First-principles data

1. monoclinic BaSnGe (P2/c): DFT-PBEsol unit cell volume (12 atoms) 370.6 Å³, volume per atom 30.88 Å³
2. orthorhombic SrPbSi (Pnma): MACE-MPA-0 (machine-learned potential) volume of the conventional unit cell (Z = 4) 344.5 Å³
3. triclinic Po$_3$SeS$_5$ (P1): r²SCAN+D3(BJ) volume of the conventional unit cell 247.1 Å³, number of formula units Z 1
4. monoclinic SiGe (C2/m): GFN1-xTB (tight binding) volume of the unit cell 370.2 Å³, number of formula units Z 8, volume per atom 23.14 Å³
5. rocksalt zinc monoxide: DFT-PBEsol unit-cell volume (Z = 4) 78.09 Å³
6. tetragonal calcium wolframate: DFT (r2SCAN) unit-cell volume 311.5 Å³, number of formula units Z 4
7. rock-salt CrN (Fm-3m): revPBE (remark: not the ground state) unit cell volume 73.24 Å³, number of formula units Z 4, volume per atom 9.156 Å³
8. monoclinic SnSeS (P2/m): DFT (LDA) volume of the unit cell (Z = 2) 139.3 Å³, volume per atom 23.22 Å³
9. trigonal PbBAsO$_5$ (P3$_1$): DFT (r2SCAN) conventional cell volume (24 atoms) 307.4 Å³
10. tetragonal MoPd$_3$ (I4/mmm): AM05 unit cell volume 115.5 Å³, number of formula units Z 2, volume per atom 14.43 Å³
11. rhombohedral In$_2$Ga$_3$PAs$_4$ (R3m): DFT-PBE volume of the conventional unit cell (hexagonal axes, 30 atoms) 771.4 Å³
12. NbSi2 (Cmcm): DFT (r2SCAN) volume of the conventional unit cell (Z = 4) 180.1 Å³